When ordered HgS0.5Te0.5 in P3m1 is calculated with DFT (PBEsol), the cell volume V (4 atoms) is 119.7 Å³. We ran MS2 on CsRbLi4BiSb in Pmm2 and found that its conventional cell volume (8 atoms) is 251.8 Å³. When orthorhombic tridymite (SiO2) in C2221 is calculated with BKS (force field), the volume of the unit cell (Z = 8) is 355.5 Å³. We ran DFT (r2SCAN) on V7O8 in I-42m and found that its unit-cell volume (Z = 2) is 298.5 Å³.